First-principles data

At the r2SCAN level, CaPdPtGe2 [I-4m2] shows an average interband ε2 from 800 to 2500 nm of 28.3, a volume-normalized absorption cross-section of a small spherical particle in water, averaged over λ = 700–1350 nm of 6.3 μm² per μm³ and a volume-normalized absorption cross-section of a small spherical particle in water, averaged over λ = 400–700 nm of 28.8 μm² per μm³. According to r2SCAN, CsRu2As2 [I4/mmm] has an average interband ε2 from 800 to 2500 nm of 7.4, a volume-normalized absorption cross-section of a small spherical particle in water, averaged over λ = 700–1350 nm of 6.3 μm² per μm³ and a volume-normalized absorption cross-section of a small spherical particle in water, averaged over λ = 400–700 nm of 13.6 μm² per μm³. At the r2SCAN level, LiY2Ti2O5S2 [Immm] shows an average interband ε2 from 800 to 2500 nm of 2.8, a volume-normalized absorption cross-section of a small spherical particle in water, averaged over λ = 700–1350 nm of 7.8 μm² per μm³ and a volume-normalized absorption cross-section of a small spherical particle in water, averaged over λ = 400–700 nm of 1.2 μm² per μm³. According to r2SCAN, BaSrNb2O6 [Fm-3m] has an average interband ε2 from 800 to 2500 nm of 0.3, a volume-normalized absorption cross-section of a small spherical particle in water, averaged over λ = 700–1350 nm of 52.9 μm² per μm³ and a volume-normalized absorption cross-section of a small spherical particle in water, averaged over λ = 400–700 nm of 10.4 μm² per μm³.